DFT results

[r2SCAN meta-GGA] LaAuIn (space group P-62m): field gradient Vzz (La) = -2.41 ×10²¹ V/m², field gradient's asymmetry (La) = 0.49, quadrupole coupling size (La) = 12.0 MHz, highest NQR line (La) = 2.51 MHz, field gradient Vzz (In) = 5.83 ×10²¹ V/m², field gradient's asymmetry (In) = 0.03
[r2SCAN+U+rVV10] Cs₂InVI₆ (space group C2/m): band centre from the valence band top (filled shells, V 3d) = -2.21 eV, electrons per atom (filled shells, I 5p) = 5.4, band centre from the valence band top (filled shells, I 5p) = -2.25 eV